Simulation summary

NaBaTiTaO6 in R3m
functional: r2SCAN+rVV10
unit cell volume (hexagonal axes, 30 atoms): 374.1 Å³

YMn6In6 in Imm2
functional: DFT (r2SCAN)
cell volume: 509.6 Å³
number of formula units Z: 2

TiO2 in P6222
functional: PET-MAD-S 1.6 (machine-learned potential)
unit cell volume (9 atoms): 177.7 Å³

SrMg2CO in P3m1
functional: SevenNet-0 (machine-learned potential)
unit cell volume (Z = 1): 79.19 Å³